When BaPd2P2 [P4/mmm] is calculated with PBEsol, the conventional cell volume (Z = 1) is 99.66 Å³ and the volume per atom is 19.93 Å³.
When TlNiF6 [P-1] is calculated with r2SCAN+U, the conventional cell volume is 102.6 Å³ and the number of formula units Z is 1.
We ran r2SCAN on Ga2GeO5 [Pnnm] and found that its conventional cell volume (32 atoms) is 391.4 Å³.
We ran r2SCAN+rVV10 on C21H16ClNO [P-1] and found that its conventional cell volume is 794.4 Å³ and its number of formula units Z is 2.
When NiAs-type scandium monotelluride is calculated with HSE06, the conventional cell volume (4 atoms) is 101.2 Å³.
We ran PBEsol on Nb3Hf3GeSi2 [P-62m] and found that its conventional cell volume (9 atoms) is 157.4 Å³ and its volume per atom is 17.49 Å³.
When BiCrCl6 [P-31c] is calculated with r2SCAN+rVV10, the conventional cell volume is 424.3 Å³ and the number of atoms in the cell is 16.
When Ta2CP [P63/mmc] is calculated with r2SCAN, the conventional cell volume is 107.8 Å³ and the number of formula units Z is 2.
We ran PBEsol on Sc4ZrAg [P4/mmm] and found that its conventional cell volume is 132.1 Å³, its number of formula units Z is 1 and its volume per atom is 22.01 Å³.
When Tc6CoIr3 [P21/m] is calculated with r2SCAN, the conventional cell volume (20 atoms) is 276.0 Å³.
When Nd2Cu2Cd [P4/mbm] is calculated with r2SCAN, the conventional cell volume is 227.4 Å³, the number of formula units Z is 2 and the volume per atom is 22.74 Å³.
We ran PBE on TiCoTe4 [P2/m] and found that its conventional cell volume is 161.9 Å³ and its number of atoms in the cell is 6.